crystal  space group  method  remark  result
strontium pyroantimonate  Cmc21, #36  DFT (r2SCAN)  -  conventional cell volume 616.2 Å³; number of formula units Z 4
CO4Si  F222, #22  DFT (PBE)  -  volume of the conventional unit cell 515.5 Å³; number of atoms in the cell 48
Ti2GeSeS4  P21/m  hybrid DFT (HSE06)  -  unit cell volume 377.1 Å³; number of atoms in the cell 16
Al4InLa2Zn3  Amm2, #38  hybrid DFT (HSE06)  -  cell volume 419.5 Å³; number of atoms in the cell 20
Ag2Cl6MgSn  R3, #146  DFT (PBEsol)  -  cell volume V (hexagonal axes) 713.8 Å³; number of formula units Z 3
cubic BAs  F-43m  DFT (PBEsol)  -  conventional cell volume 109.3 Å³; number of formula units Z 4; volume per atom 13.66 Å³
bismuth phosphate  I41/amd, #141  PET-OMAD-S (machine-learned potential)  -  volume of the conventional unit cell 313.8 Å³; number of formula units Z 4
InPbSe  R-3m, #166  DFT (LDA)  doubtful: it relaxed to a cell whose proportions differ from the given one's by over 8%  unit-cell volume (hexagonal axes, Z = 6) 561.8 Å³; volume per atom 31.21 Å³
ZnReS4  P2/m  PET-OMat-S (machine-learned potential)  -  cell volume V 104.1 Å³; number of formula units Z 1; volume per atom 17.36 Å³
rhombohedral nickel selenide  -  optB86b-vdW  -  volume of the conventional unit cell (hexagonal axes) 285.2 Å³; number of formula units Z 9
europium monoxide  Fm-3m, #225  LAK  -  conventional cell volume 134.0 Å³; number of formula units Z 4
Nb5Se8  C2/m, #12  DFT (r2SCAN)  -  volume of the conventional unit cell 562.1 Å³; number of atoms in the cell 26
MgPbSe2  P-3m1, #164  PET-OMAD-S (machine-learned potential)  -  cell volume 97.82 Å³; number of formula units Z 1; volume per atom 24.46 Å³
OTeZr  P4/nmm, #129  DFT (PBEsol)  -  volume of the conventional unit cell (6 atoms) 116.4 Å³; volume per atom 19.41 Å³
AlCaGeLaN4  P21, #4  hybrid DFT (HSE06)  -  unit cell volume 215.7 Å³; number of formula units Z 2
thallium chloride  Cmcm, #63  r2SCAN+rVV10  -  unit-cell volume (16 atoms) 487.5 Å³; volume per atom 30.47 Å³
Ga2S2Te  R-3m  rVV10  -  unit cell volume (hexagonal axes, 15 atoms) 339.0 Å³
dinickel phosphide  P-62m, #189  revTPSS  -  volume of the unit cell (9 atoms) 96.21 Å³
PtRh3V12  Pmmm, #47  DFT (r2SCAN)  -  cell volume V (Z = 1) 215.2 Å³
Au3Fe4NaO12  Cc, #9  DFT (r2SCAN)  -  volume of the conventional unit cell 842.4 Å³; number of formula units Z 4
Cs2PbSnBr6  I4/mmm  SevenNet-l3i5 (machine-learned potential)  -  conventional cell volume (20 atoms) 844.9 Å³
HfP2Sc  P4/mmm, #123  OFR2  -  unit cell volume (4 atoms) 71.51 Å³
LiBiO3  Pccn  r2SCAN0  -  volume of the conventional unit cell (Z = 8) 453.2 Å³
NiPdSi4  R-3m, #166  WC  -  volume of the unit cell (hexagonal axes, Z = 3) 265.1 Å³